{"formula": "cubic potassium hexachlorotellurate", "xc": "r2SCAN+rVV10", "centre of gravity of the occupied Cl 3p states with respect to the top of the valence band [eV]": -2.33}
{"formula": "K2TlSbCl6", "sg": "#146", "xc": "r2SCAN+rVV10", "centre of gravity of the occupied Sb 5s states with respect to the top of the valence band [eV]": -7.54, "n(Sb 5p) per atom summed over filled states": 1.9, "n(Cl 3p) per atom summed over filled states": 5.5, "centre of gravity of the occupied Cl 3p states with respect to the top of the valence band [eV]": -2.66}
{"formula": "Tl2PdICl3", "sg": "#38", "xc": "r2SCAN+rVV10", "centre of gravity of the occupied I 5p states with respect to the top of the valence band [eV]": -1.79, "n(Cl 3p) per atom summed over filled states": 5.4, "centre of gravity of the occupied Cl 3p states with respect to the top of the valence band [eV]": -3.07}
{"formula": "CsAgThSe3", "sg": "#63", "xc": "r2SCAN+rVV10", "centre of gravity of the occupied Th 5f states with respect to the top of the valence band [eV]": -1.01, "n(Se 4p) per atom summed over filled states": 4.7, "centre of gravity of the occupied Se 4p states with respect to the top of the valence band [eV]": -1.75}
{"formula": "Mn2SnCl6", "sg": "#162", "xc": "r2SCAN+U+rVV10", "centre of gravity of the occupied Cl 3p states with respect to the top of the valence band [eV]": -2.87}
{"formula": "K2NbBr2Cl4", "sg": "C2/m", "xc": "r2SCAN+rVV10", "centre of gravity of the occupied Cl 3p states with respect to the top of the valence band [eV]": -4.09}
{"formula": "Ba2CaSnS4", "sg": "#10", "xc": "r2SCAN+rVV10", "centre of gravity of the occupied S 3p states with respect to the top of the valence band [eV]": -2.22}
{"formula": "RbBiZnS3", "sg": "P21/m", "xc": "r2SCAN+rVV10", "centre of gravity of the occupied Zn 3d states with respect to the top of the valence band [eV]": -6.07, "n(S 3p) per atom summed over filled states": 5.0, "centre of gravity of the occupied S 3p states with respect to the top of the valence band [eV]": -1.85}
{"formula": "Cs2AgAlCl6", "sg": "P-3m1", "xc": "r2SCAN+rVV10", "centre of gravity of the occupied Cl 3p states with respect to the top of the valence band [eV]": -2.57}
{"formula": "CsTl3Br8", "sg": "#164", "xc": "r2SCAN+rVV10", "centre of gravity of the occupied Br 4p states with respect to the top of the valence band [eV]": -0.94}
{"formula": "Y3TeI7", "sg": "#156", "xc": "r2SCAN+rVV10", "centre of gravity of the occupied I 5p states with respect to the top of the valence band [eV]": -1.76}
{"formula": "Rb3PaTe4", "sg": "Cmmm", "xc": "r2SCAN+rVV10", "centre of gravity of the occupied Te 5s states with respect to the top of the valence band [eV]": -9.89, "n(Te 5p) per atom summed over filled states": 4.7, "centre of gravity of the occupied Te 5p states with respect to the top of the valence band [eV]": -1.43}